DFT results

TbCo12B6 (space group R-3m, #166) by DFT (r2SCAN) => average volume per atom 9.8 A^3/atom
RbTaB2O6 (space group Pmn21, #31) by DD-r²SCANH with spin-orbit coupling => calculated band gap Eg 6.88 eV
KYS2 (space group R-3m), -0.75% biaxial strain in the (0001) plane by DFT (PBEsol) => lattice strain Δd/d0 of the (0001) planes 0.502 %
Al2BP3 (space group I-4m2, #119), uniaxially strained by +1% along [100] by hybrid DFT (HSE06) => calculated lowest direct bandgap 1.716 eV